Computed values

Within r²SCAN+rVV10 with HSE06 band edges, a H interstitial defect (H_i) in tetragonal Cd2TeSe [I-42d, #122] (at the allowed chemical potentials that minimize its formation energy) is found to have a formation energy with the Fermi level at midgap of 1.57 eV. A Zn-on-Hg antisite (Zn_Hg) in orthorhombic HgZn3Se4 [Pmn2_1, #31] (at the allowed chemical potentials that minimize its formation energy) was studied in r²SCAN+rVV10 with HSE06 band edges, where its formation energy with the Fermi level at midgap equals 0.01 eV. Within r²SCAN with HSE06 band edges, S-site F (F_S) in orthorhombic RbCu2VS4 [Ama2, #40] (4b position, fractional coordinates 0.25, 0.3, 0.51, optimal growth conditions for forming the defect) (remark: further charges may be stable) is found to have a formation energy with the Fermi level at midgap of 1.05 eV. Al-site Si (Si_Al) in monoclinic GaAl2N3 [Cm, #8] (Wyckoff site 2a, (x, y, z) = (0.67, 0, 0.33), atomic chemical potentials minimizing the defect formation energy) was studied in r²SCAN with HSE06 band edges, where its formation energy with the Fermi level at midgap equals -0.24 eV. A Te-on-Hg antisite (Te_Hg) in orthorhombic HgZn3Te4 [Pmn2_1, #31] (at the allowed chemical potentials that minimize its formation energy) was studied in r²SCAN+rVV10 with HSE06 band edges (remark: further charges may be stable), where its formation energy with the Fermi level at midgap equals 1.48 eV. Cu vacancy in Cu2CdSnTe4 [I-42m] (in the growth that favours it most) was studied in r²SCAN+rVV10 with HSE06 band edges, where its formation energy with the Fermi level at midgap equals 0.14 eV. A missing Sr atom (V_Sr) in orthorhombic Ba3Sr4O7 [Immm, #71] (most favourable growth environment for this defect, position 4i, (x, y, z) = (0, 0, 0.43)) was studied in r²SCAN with HSE06 band edges (remark: further charges may be stable), where its formation energy with the Fermi level at midgap equals -0.48 eV. Within r²SCAN with HSE06 band edges, O-site C (C_O) in monoclinic AgPtO2 [P2/m, #10] (2n position, fractional coordinates 0.41, 0.5, 0.77, decomposition products as chemical reservoirs) (remark: further charges may be stable) is found to have a formation energy with the Fermi level at midgap of 4.07 eV. Within r²SCAN+rVV10 with HSE06 band edges, Ag-site Sr (Sr_Ag) in tetragonal AgCuAl2Te4 [I-42m, #121] (at the allowed chemical potentials that minimize its formation energy) is found to have a formation energy with the Fermi level at midgap of 2.30 eV. Sr-site Nd (Nd_Sr) in orthorhombic Sr3AlAs3 [Cmce, #64] (Wyckoff position 16g (0.18, 0.19, 0.87), chemical potential limit giving the lowest defect formation energy) was studied in r²SCAN+rVV10 with HSE06 band edges (remark: further charges may be stable), where its formation energy with the Fermi level at midgap equals 0.47 eV. Zr-site Ce (Ce_Zr) in ferroelectric orthorhombic ZrO2 (at the allowed chemical potentials that minimize its formation energy) was studied in r²SCAN with HSE06 band edges (remark: further charges may be stable), where its formation energy with the Fermi level at midgap equals 0.66 eV. Y-site Mg (Mg_Y) in orthorhombic Y3AlO6 [Cmc2_1, #36] (8b position, fractional coordinates 0.19, 0.39, 0.04, optimal growth conditions for forming the defect) was studied in r²SCAN with HSE06 band edges, where its formation energy with the Fermi level at midgap equals 0.08 eV. Within r²SCAN with HSE06 band edges, O-site F (F_O) in monoclinic CdSO4·H2O [P2_1/c, #14] (site 4e, (x, y, z) = (0.28, 0.1, 0.23), μ limit with the lowest defect E_form) is found to have a formation energy with the Fermi level at midgap of 0.73 eV. Ca-site Ho (Ho_Ca) in monoclinic CaLaGa3S7 [P2_1, #4] (at the allowed chemical potentials that minimize its formation energy) was studied in r²SCAN with HSE06 band edges, where its formation energy with the Fermi level at midgap equals 0.21 eV. Within r²SCAN+rVV10 with HSE06 band edges, Li on Ca's site in Ba2CaTe3 [P-3m1] (in the growth that favours it most) (remark: further charges may be stable) is found to have a formation energy with the Fermi level at midgap of 0.39 eV. Within r²SCAN with HSE06 band edges, Sm replacing Ag in alpha-AgI3O8 (Wyckoff position 2b (0.5, 0, 0.03), chemical potentials fixed by the host's decomposition products) (remark: further charges may be stable) is found to have a formation energy with the Fermi level at midgap of 2.64 eV. A native Se interstitial (Se_i) in chalcopyrite CuBSe2 (at the allowed chemical potentials that minimize its formation energy) was studied in r²SCAN with HSE06 band edges, where its formation energy with the Fermi level at midgap equals 3.55 eV. Within r²SCAN with HSE06 band edges, Zn-site In (In_Zn) in rhombohedral ZnAlPSe [R3m, #160] (at the allowed chemical potentials that minimize its formation energy) is found to have a formation energy with the Fermi level at midgap of 0.42 eV. Within r²SCAN with HSE06 band edges, As-site Mn (Mn_As) in orthorhombic As2O5 (Wyckoff 4a, (x, y, z) = (0.12, 0.03, 0.28), μ_i fixed by the compound's decomposition products) is found to have a formation energy with the Fermi level at midgap of 2.20 eV. A missing Li atom (V_Li) in orthorhombic CsLiHgS2 [Cmme, #67] (at the allowed chemical potentials that minimize its formation energy) was studied in r²SCAN+rVV10 with HSE06 band edges (remark: further charges may be stable), where its formation energy with the Fermi level at midgap equals 0.62 eV. Within r²SCAN+rVV10 with HSE06 band edges, a missing H atom (V_H) in triclinic C15H18N2O2S [P-1, #2] (2i, frac. coords. 0.38 0.48 0.26, atomic μ fixed by the host's decomposition phases) is found to have a formation energy with the Fermi level at midgap of 1.36 eV. A H interstitial defect (H_i) in hexagonal CdS [P6_3mc, #186] (at the allowed chemical potentials that minimize its formation energy) was studied in r²SCAN+rVV10 with HSE06 band edges, where its formation energy with the Fermi level at midgap equals 1.28 eV. Zn-site Li (Li_Zn) in rhombohedral Cd4ZnS5 [R3m, #160] (at the allowed chemical potentials that minimize its formation energy) was studied in r²SCAN with HSE06 band edges, where its formation energy with the Fermi level at midgap equals 0.02 eV. P on Se's site in BaB2Se6 [Cmce] (site 16g at 0.21 0.19 0.59, in the growth that favours it most) was studied in r²SCAN with HSE06 band edges, where its formation energy with the Fermi level at midgap equals 1.65 eV. Within r²SCAN with HSE06 band edges, Sc-site Fe (Fe_Sc) in scheelite-type ScVO4 (at the allowed chemical potentials that minimize its formation energy) (remark: further charges may be stable) is found to have a formation energy with the Fermi level at midgap of 0.98 eV. Within r²SCAN+rVV10 with HSE06 band edges, Se-site N (N_Se) in tetragonal Ga2TeSe4 [I4/m, #87] (at the allowed chemical potentials that minimize its formation energy) (remark: further charges may be stable) is found to have a formation energy with the Fermi level at midgap of 2.57 eV. Br on Te's site in IrSbTe [P213] (in the growth that favours it most) was studied in r²SCAN with HSE06 band edges (remark: further charges may be stable), where its formation energy with the Fermi level at midgap equals 1.24 eV. Within r²SCAN with HSE06 band edges, P-site Si (Si_P) in β-CdP2 (8b position, fractional coordinates 0.19, 0.71, 0.43, optimal growth conditions for forming the defect) is found to have a formation energy with the Fermi level at midgap of 1.19 eV. Within r²SCAN with HSE06 band edges, As vacancy in Al8SbAs7 [F-43m] (site 24g at 0.5 0.25 0.25, in the growth that favours it most) is found to have a formation energy with the Fermi level at midgap of 2.70 eV. A H interstitial defect (H_i) in tetragonal AgCd2AlS4 [I-42m, #121] (at the allowed chemical potentials that minimize its formation energy) was studied in r²SCAN with HSE06 band edges, where its formation energy with the Fermi level at midgap equals 1.23 eV. Within r²SCAN with HSE06 band edges, a missing Bi atom (V_Bi) in triclinic Bi4O7 [P-1, #2] (2i, frac. coords. 0.48 0.01 0.76, atomic μ fixed by the host's decomposition phases) (remark: From another starting structure this defect rearranged the whole cell, so a lower form exists, its energies are upper limits, and its levels may be wrong) is found to have a formation energy with the Fermi level at midgap of 2.77 eV. Li on Cd's site in HgCdS2 [Pmn21] (in the growth that favours it most) was studied in r²SCAN+rVV10 with HSE06 band edges, where its formation energy with the Fermi level at midgap equals 0.42 eV.